DFT results

When ordered GaSb₀.₂₅As₀.₇₅ [Cm, no. 8] ([001] axis strained uniaxially by +3%) is calculated with N12, the E_strained − E_unstrained is 6.533 meV/atom and the uniaxial tensile stress (negative in compression) is 3.041 GPa.
We ran r²SCAN+D3(BJ) on α-PtO₂ [P6₃mc, no. 186] (+2% biaxial (0001) strain at constant perpendicular cell length) and found that its E_strained − E_unstrained is 13.35 meV/atom and its mean in-plane stress (negative in compression) is 9.246 GPa.